Computed values

GaTa2Zr2B6 (No. 187) (partner: Cu(111)) was studied in r2SCAN+rVV10, where its work of adhesion to Cu(111) by r2SCAN+rVV10 equals 4.53 J/m².